DFT results

formula & symmetry & method & unit-cell volume [Å³] & number of formula units Z & volume per atom [Å³] \\
\hline
CdHg$_{2}$Te$_{3}$ & No. 44 & revPBE+D3(BJ) & 416.8 & 2 & 34.73 \\